Computed values

r2SCAN run on Ca-La-Cu compound CaLaCu₂ in No. 194 finished: hull distance = 55 meV per atom, energy of cohesion = 3.54 eV/atom, DOS at the Fermi level = 0.90 per eV per atom, band-structure Sommerfeld coefficient γ_band = 8.44 mJ/(mol K²), density ρ = 5.41 g/cm³
PBEsol+DMFT run on Nb-W compound Nb₃W in No. 223 finished: Sommerfeld coefficient γ = 13.924 mJ/(mol K²)
PBEsol run on magnesium cadmium oxide MgCdO₂ in No. 59 finished: min. optical phonon freq. at Γ (imag. as negative) = 94.01 cm⁻¹, direction-averaged optical dielectric constant = 4.831, coefficient of linear expansion at room temperature averaged over the three principal axes = 12.50 10⁻⁶/K, average Grüneisen parameter at room temperature = 1.835, heat capacity at constant pressure (300 K) = 85.28 J/(mol K), standard entropy at 298.15 K = 88.44 J/(mol K)
PBEsol+DMFT run on tungsten molybdenum silicide W₃MoSi₈ in No. 123 finished: Sommerfeld coefficient γ = 1.85 mJ/(mol K²)
r2SCAN run on cobalt nickel arsenide Co₆NiAs₄ in No. 187 finished: hull distance = 130 meV per atom, energy of cohesion = 4.09 eV/atom, DOS at the Fermi level = 0.44 per eV per atom, band-structure Sommerfeld coefficient γ_band = 11.4 mJ/(mol K²), density ρ = 8.73 g/cm³
r2SCAN run on Ag-doped CuSn (Ag on 4/10 Cu sites) finished: excess volume relative to the pure elements = -1.28 %, enthalpy of formation = -0.00901 eV/atom, decomposition energy (compound minus competing phases) = 0.026 eV/atom
r2SCAN run on La-Cu-Al compound La₂CuAl₃ in No. 69 finished: hull distance = 72 meV per atom, energy of cohesion = 4.16 eV/atom, DOS at the Fermi level = 0.82 per eV per atom, band-structure Sommerfeld coefficient γ_band = 11.64 mJ/(mol K²), density ρ = 4.83 g/cm³
r2SCAN run on lanthanum palladium silicide LaPd₂Si in No. 63 finished: hull distance = 80 meV per atom, energy of cohesion = 5.07 eV/atom, DOS at the Fermi level = 0.59 per eV per atom, band-structure Sommerfeld coefficient γ_band = 5.56 mJ/(mol K²), density ρ = 8.08 g/cm³
PBEsol+DMFT run on yttrium iron silicide YFeSi in No. 129, (100) surface plane, 8.0 Å film finished: Sommerfeld coefficient γ = 21.867 mJ/(mol K²)
r2SCAN run on Mn2Co3Ga in P-3m1 finished: S_vib at 50 K = 5.4 J/(mol K), S_vib at 100 K = 34.8 J/(mol K), S_vib at 200 K = 103.2 J/(mol K), S_vib at 298 K = 154.8 J/(mol K), S_vib at 600 K = 254.4 J/(mol K), S_vib at 1000 K = 329.4 J/(mol K)
r2SCAN run on strontium vanadium oxide Sr₃VO₆ in No. 36 finished: S_vib at 50 K = 24 J/(mol K), S_vib at 100 K = 76 J/(mol K), S_vib at 200 K = 173 J/(mol K), S_vib at 298 K = 247 J/(mol K), S_vib at 600 K = 401 J/(mol K), S_vib at 1000 K = 524 J/(mol K)
r2SCAN run on Sc-Nb-Ni-Sn compound ScNbNi₂Sn₂ in No. 160 finished: isochoric heat capacity C_V at T = 50 K = 30.6 J/(mol K), isochoric heat capacity C_V at T = 100 K = 85.8 J/(mol K), isochoric heat capacity C_V at T = 200 K = 127.8 J/(mol K), isochoric heat capacity C_V at T = 298 K = 139.2 J/(mol K), isochoric heat capacity C_V at T = 600 K = 147.0 J/(mol K), isochoric heat capacity C_V at T = 1000 K = 148.8 J/(mol K)
r2SCAN run on Sr4Cu3Ga in Pmm2 finished: hull distance = 55 meV per atom, energy of cohesion = 2.84 eV/atom, DOS at the Fermi level = 0.73 per eV per atom, band-structure Sommerfeld coefficient γ_band = 13.76 mJ/(mol K²), density ρ = 4.37 g/cm³
r2SCAN with the coupling to phonons run on niobium tin carbide MAX phase finished: r2SCAN Sommerfeld coefficient = 5.51 mJ/(mol K²) [lab value: Sommerfeld coefficient = 3.148 mJ/(mol K²) (MAX phase, low-temperature heat capacity)]
r2SCAN+rVV10 run on SnGeSe₂ in No. 31 finished: isochoric heat capacity C_V at T = 50 K = 45.6 J/(mol K), isochoric heat capacity C_V at T = 100 K = 76.8 J/(mol K), isochoric heat capacity C_V at T = 200 K = 92.8 J/(mol K), isochoric heat capacity C_V at T = 298 K = 96.4 J/(mol K), isochoric heat capacity C_V at T = 600 K = 98.8 J/(mol K), isochoric heat capacity C_V at T = 1000 K = 99.6 J/(mol K)
PBEsol+DMFT at 600 K with a fixed double counting, paramagnetic run on C54 titanium disilicide in No. 70, double counting: fixed, bands: pbesol, kelvin: 600 finished: gap in the paramagnetic DMFT spectral function = 0.0 eV, DFT+DMFT mass enhancement factor = 1.11, Sommerfeld coefficient γ per formula unit from DMFT = 2.9 mJ/(mol K²), largest dynamically screened local magnetic moment along a single axis in the paramagnetic phase (DMFT) = 0.07 Bohr magnetons, maximum root-mean-square z component of the instantaneous local moment in DMFT = 1.64 Bohr magnetons [lab value: TiSi2 (face-centred orthorhombic, Fddd): band gap = 0 eV (a metal, no gap), Sommerfeld coefficient = 3.36 mJ/(mol K²) (single crystal, low-temperature heat capacity)]